Calculated properties

Pt<sub>3</sub>Li<sub>2</sub>Ge (No. 164) was studied in r²SCAN, where its unit cell volume (6 atoms) equals 79.50 Å³. AgTe (Pnma) was studied in r2SCANh, where its unit cell volume (32 atoms) equals 857.6 Å³. HgCdAsBr (Pmma) was studied in r2SCAN+D4, where its unit cell volume equals 494.9 Å³ and its number of formula units Z equals 4. Within HSEsol, Sn<sub>8</sub>ZnBe<sub>7</sub>Sb<sub>16</sub> (No. 82) is found to have a unit cell volume (64 atoms) of 1767 Å³.